Simulation summary

compound	space group	theory	remark	result
orthorhombic TlAuS	Cmce	r2SCAN meta-GGA	-	magnetic moment 0.00 μB per formula unit
Na2Ti3O7	P21/m	DFT (PBEsol)	-	total spin moment per formula unit 0.00 μB
YMoB3	P21/m	r2SCAN meta-GGA	-	net moment 0.00 μB/formula unit
tetragonal ZnPtS<sub>2</sub>	P-4m2	r²SCAN+rVV10	-	magnetic moment 0.00 μB/formula unit
tetragonal TiNbFe<sub>4</sub>Sn<sub>2</sub>	P4/mmm	DFT (PBEsol)	-	total magnetic moment per formula unit 0.00 μB
CoMnO(PO4)	C2/c	r²SCAN+rVV10	-	total magnetic moment 0.00 μB/formula unit
orthorhombic MnFePtNi	Pmmm	DFT (PBE)	another spin order may be lower	magnetic moment 7.26 μB/formula unit
Cs2LiAlSb2	Ibam	r²SCAN+rVV10	-	total spin moment 0.00 μB per formula unit